Computed values

crystal	space group	case	method	frequency below which heat is carried (50%) [cm-1]	frequency below which heat is carried (90%) [cm-1]
cobalt blue (CoAl2O4)	-	at 300 K	r2SCAN+U	110	310
orthorhombic barium uranate (BaUO4)	#57	at 300 K	r2SCAN	52	383
orthorhombic Mg4Se3S	#31	at 300 K	r2SCAN+rVV10	46	102
MgZnMn2O6	R3	at 600 K	r2SCAN+U	73	244
monoclinic Sc2CeRb2S6	#12	at 300 K	r2SCAN+rVV10	46	164
Ga(SO4)F	C2/c	at 600 K	r2SCAN	72	322
cubic Pt3Co	#221	at 300 K	r2SCAN	64	140
orthorhombic holmium manganite	-	at 300 K	r2SCAN+U	64	366
monoclinic MnTiP2O8	#11	at 600 K	r2SCAN+U	63	271
PdSiF6	R-3	at 300 K	r2SCAN	44	96
Sr3Ga2N4	Pnna	at 600 K	r2SCAN	53	267
cubic TaAg3Te4	#215	at 300 K	r2SCAN+rVV10	18	36
tetragonal BiMgK	#129	at 300 K	r2SCAN+rVV10	36	77
olivine-type Mn2SiS4	#62	at 600 K	r2SCAN	45	125
rhombohedral gadolinium aluminate (GdAlO3)	#167	at 300 K	r2SCAN	100	492
orthorhombic Co7Nb2	#69	at 600 K	r2SCAN	92	211